Q: What does r2SCAN+U give for RhVO4 (Cmcm) (face: (0 1 0))?
A: The OER overpotential is 0.37 V, the Gibbs free energy change for converting adsorbed OH to adsorbed O is 1.60 eV and the ΔG(*OH) is 0.88 eV.

Task: estimate the r2SCAN+U result for FeTiO3 (P-1).
Answer: OER overpotential 1.24 V, Gibbs free energy change for converting adsorbed OH to adsorbed O 2.47 eV, ΔG(*OH) 0.23 eV and absolute difference between 1.6 eV and the free energy change of the OH-to-O step 0.87 eV